When Hf3TiO8 in P-43m is calculated with r2SCAN, the lowest optical phonon at the zone centre (negative if imaginary) is 101.1 cm⁻¹, the mean lattice thermal conductivity at 300 K is 4.041 W/(m K) and the mean lattice thermal conductivity at 300 K with a single isotope of each element is 4.046 W/(m K).

We ran r2SCAN on the (110) surface of NaZn(SO4)F in C2/c (ending in O over NaSO, from the bulk band edges) and found that its surface electron affinity is 2.9 eV.

When Ta5Mn4Ni in P4/mmm is calculated with r2SCAN, the nearest neighbours (Ta–Mn) is 2.62 Å and the nearest neighbours (Ta–Ni) is 2.65 Å.

When Ca2AlF7 in Pnma is calculated with r2SCAN, the mean Bader basin volume (Ca) is 11.7 Å³, the mean Bader basin volume (Al) is 3.0 Å³ and the mean Bader basin volume (F) is 14.5 Å³.

When Mg3SSe2 in #156 is calculated with r²SCAN+D3(BJ)-ATM, the lowest optical phonon at the zone centre (negative if imaginary) is 35.08 cm⁻¹, the mean electronic relative permittivity is 4.092, the long-wavelength refractive index (mean over directions) is 2.023 and the birefringence (extraordinary less ordinary index) is 0.022.

We ran HSE06 with spin–orbit coupling on electrons in ilmenite-type TiSnO3 in R-3 and found that its highest power factor over relaxation time (300 K) is 35 ×10¹⁰ W/(m K² s), its highest power factor over relaxation time (600 K) is 48 ×10¹⁰ W/(m K² s) and its highest power factor over relaxation time (900 K) is 55 ×10¹⁰ W/(m K² s).

When Rb2Cu(H2P2O7)2·2H2O in P-1 is calculated with r2SCAN, the rms displacement at 298 K (Rb, a) is 0.168 Å, the rms displacement at 298 K (Rb, b) is 0.164 Å, the rms displacement at 298 K (Rb, c) is 0.158 Å, the rms displacement at 298 K (Cu, a) is 0.110 Å, the rms displacement at 298 K (Cu, b) is 0.122 Å and the rms displacement at 298 K (Cu, c) is 0.126 Å.

When CoZn3Ca8Si8O28 in #81 is calculated with r²SCAN+U, the magnetic moment is 0.1 μB per atom.

When Re on W's site in amorphous WO3 is calculated with HSE06 (remark: this method missed its lab check; a learned potential made the glass), the standard deviation over sites of the vertical level above valence band (charge 0 to +1) is 0.32 eV and the standard deviation over sites of the vertical level above valence band (charge -1 to 0) is 0.27 eV.

We ran MS0 on In2AlP2As in P-3m1 (on the lattice of In2AlP2Sb) and found that its density of states within about 0.2 eV of the Fermi level is 0.435 states/eV per atom.

We ran r2SCAN on FeNiRh2 in P4/mmm and found that its reflectance (450 nm) is 68 %, its reflectance (550 nm) is 70 %, its reflectance (633 nm) is 69 % and its reflectance (650 nm) is 69 %.

We ran r2SCAN on NiCoAs in #129 and found that its states at the Fermi level per eV per atom of its element (Co 3d) is 0.33, its states at the Fermi level per eV per atom of its element (Ni 3d) is 0.32, its states at the Fermi level per eV per atom of its element (As 4s) is 0.011 and its states at the Fermi level per eV per atom of its element (As 4p) is 0.12.

We ran optB88-vdW on Y2AsN in P4/mmm and found that its volume is 20 Å³ per atom.

We ran r²SCAN with spin–orbit coupling on bayerite AlO3H3 and found that its valence spin splitting is 0.00 meV, its valence spin splitting coefficient α is 0.00 eV Å, its conduction spin splitting is 0.00 meV and its conduction spin splitting coefficient α is 0.00 eV Å.

When Y6CO2N2 in C2/m is calculated with r2SCAN, the interband ε2 (0.5 eV) is 23, the interband ε2 (0.75 eV) is 18, the interband ε2 (1 eV) is 12, the interband ε2 (1.25 eV) is 10, the interband ε2 (1.5 eV) is 8.2 and the interband ε2 (2 eV) is 5.5.

When a Si-on-P antisite defect (Si(P)) in CuSi2P3 in #9 (site 4a at 0.12 0.25 0.88) is calculated with r²SCAN with HSE06 band edges, the transition level above valence band (0/-1) is 0.05 eV and the transition level below conduction band (0/-1) is 0.93 eV.

When CaK2I2Br2 in #8 is calculated with r²SCAN+D4 (remark: doubtful), the electron effective mass is 0.78 electron masses.

When MoTiN2 in #141 is calculated with r2SCAN, the density of states within about 0.2 eV of the Fermi level is 0.586 states/eV per atom.

We ran r²SCAN+U on Ti2LaCaO6 in #7 and found that its energy above hull is 0.0 meV/atom and its density is 5.18 g/cm³.

We ran r²SCAN+U on CrBiSbO6 in #102 (at 600 K) and found that its lattice thermal conductivity (a) is 4.2 W/(m K), its lattice thermal conductivity (b) is 4.2 W/(m K) and its lattice thermal conductivity (c) is 3.9 W/(m K).

We ran r2SCAN on Mg(NO3)2 in Pca21 and found that its nearest neighbours (N–O) is 1.24 Å and its nearest neighbours (Mg–O) is 2.07 Å.

When Ag5MgCa12 in #71 is calculated with r2SCAN, the field gradient Vzz (Mg) is 0.56 ×10²¹ V/m², the field gradient's asymmetry (Mg) is 0.89, the quadrupole coupling size (Mg) is 2.68 MHz and the highest NQR line (Mg) is 0.720 MHz.

When a substitutional Li impurity at the Cd site (Li(Cd)) in chalcopyrite SnCdAs2 in #122 (in the growth that favours it most) is calculated with r²SCAN+rVV10 with HSE06 band edges, the formation energy with Fermi level in mid gap is 0.51 eV.

When Np2CdK3O9 in #164 is calculated with r2SCAN, the formation energy is -2.5 eV per atom.

We ran r²SCAN+U on Ti2MgSi4O12 in #1 and found that its magnetic moment is 0.0 μB per atom.

We ran r2SCAN on Ni4TaTi in #123 and found that its reflectance (450 nm) is 63 %, its reflectance (550 nm) is 52 %, its reflectance (633 nm) is 47 % and its reflectance (650 nm) is 46 %.

We ran r2SCAN on NiBaN in #62 and found that its log moment slope with log volume is 0.91 and its hydrostatic bulk modulus is 62.1 GPa.

When W3Ti3Ge2Si in #189 is calculated with r²SCAN-L, the volume is 16 Å³ per atom.

We ran r²SCAN with spin–orbit coupling on phenacite-type ZnLiAsO4 and found that its valence spin splitting is 0.00 meV and its conduction spin splitting is 0.00 meV.

We ran r2SCAN on InPd12Sc3 in #123 and found that its electrons per atom (filled shells, Sc 3d) is 1.7, its band centre from the Fermi level (filled shells, Sc 3d) is -2.56 eV, its electrons per atom (filled shells, Pd 4d) is 9.3, its band centre from the Fermi level (filled shells, Pd 4d) is -2.66 eV, its electrons per atom (filled shells, In 5s) is 1.2 and its band centre from the Fermi level (filled shells, In 5s) is -5.62 eV.

When Cmcm Nb2B3(010) on Pm-3m SrTiO3(110) is calculated with r²SCAN+rVV10 (remark: this method failed a lab check: work of separation), the work of separation is 2.31 J/m².

We ran r2SCAN on a random alloy of ZnxSn1−xS (x = 0.756) in #216 (remark: The cell didn't keep the structure that is given, since its atoms moved up to 1.7 Å from their sites, so its values are those of a distorted form) and found that its mixing energy is 23.1 meV/atom, its interaction parameter is 0.250 eV per shared site, its density is 4.26 g/cm³ and its volume above Vegard's law is -4.6 %.